Computed values

Q: What does r2SCAN give for palladosilicide (Pd2Si)?
A: The work of adhesion to the (10−10) face of GaN calculated with the r²SCAN meta-GGA is 1.51 J/m2, the γ_int with GaN(10−10) (r²SCAN) is 1.89 J/m2 and the wetting ratio on GaN(10−10) (r2SCAN) is 0.49.